| compound | symmetry | method | result |
|---|---|---|---|
| Cr6O11 | P-1 | r2SCAN+U | unit-cell volume (Z = 2) 327.8 Å³ |
| InBiSe2 | R3m | DFT (r2SCAN) | unit-cell volume (hexagonal axes, 12 atoms) 363.3 Å³; volume per atom 30.28 Å³ |
| C1 Hf1 Ti2 | Cmmm | DFT (PBEsol) | unit-cell volume (8 atoms) 121.5 Å³ |
| ordered AlAs0.75Sb0.25 | Cm | DFT (r2SCAN) | unit-cell volume 390.8 Å³; number of atoms in the cell 16 |
| CsIrS2 | P63/mmc | hybrid DFT (HSE06) | unit-cell volume 176.9 Å³; number of atoms in the cell 8; volume per atom 22.11 Å³ |
| LuAl3O6 | R-3 | SevenNet-l3i5+D3(BJ) (machine-learned potential) | unit-cell volume (hexagonal axes) 582.3 Å³; number of atoms in the cell 60 |
| Ba1 Sn2 Sr3 | Pmc21 | DFT (r2SCAN) | unit-cell volume 479.9 Å³; number of formula units Z 2 |
| Au4 Li1 Ni1 | P4/mmm | DFT (PBEsol) | unit-cell volume 90.77 Å³; number of formula units Z 1 |
| rock salt hafnium carbide | - | DFT (PBEsol) | unit-cell volume 97.65 Å³; number of atoms in the cell 8; volume per atom 12.21 Å³ |
| In1 Ru2 Zr1 | Fm-3m | TM | unit-cell volume (Z = 4) 266.4 Å³; volume per atom 16.65 Å³ |
| gallium antimonide (GaSb) | - | PBE+D4 | unit-cell volume (8 atoms) 231.0 Å³ |
| Li3LuBr6 | C2 | r2SCAN+rVV10 | unit-cell volume 501.4 Å³; number of formula units Z 2 |